Simulation summary

YAuZn (P6<sub>3</sub>/mmc) was studied in r²SCAN, where its average Y Bader charge equals 1.76 e, its average Au Bader charge equals -1.60 e and its average Zn Bader charge equals -0.16 e. Within r2SCAN+U, Ba<sub>2</sub>MoF<sub>8</sub> (C2/m) is found to have an average Ba Bader charge of 1.75 e, an average Mo Bader charge of 2.64 e and an average F Bader charge of -0.77 e.